Computed values

Task: estimate the r2SCAN result for Al5 P3 S3 in Pmm2, #25 (at 300 K).
Answer: frequency ω at which the normalized cumulative κL reaches 50% 76 cm^-1 and frequency ω at which the normalized cumulative κL reaches 90% 182 cm^-1